Simulation summary

Task: estimate the r2SCAN+rVV10 result for HgTaS2 [#166].
Answer: electric field gradient V_zz at Ta -15.6 ×10²¹ V/m², asymmetry parameter of the electric field gradient at Ta 0.00, unsigned quadrupole coupling constant (QCC) of Ta 1193 MHz, highest ν_NQR(Ta) 256 MHz, electric field gradient V_zz at S -0.13 ×10²¹ V/m² and asymmetry parameter of the electric field gradient at S 0.00

Q: What does DFT (r2SCAN) give for Ti5Sn3O [#193]?
A: The electric field gradient V_zz at Sn is -15.8 ×10²¹ V/m², the asymmetry parameter of the electric field gradient at Sn is 0.77, the electric field gradient V_zz at O is -0.87 ×10²¹ V/m², the asymmetry parameter of the electric field gradient at O is 0.00, the unsigned quadrupole coupling constant (QCC) of O is 0.540 MHz and the highest ν_NQR(O) is 0.162 MHz.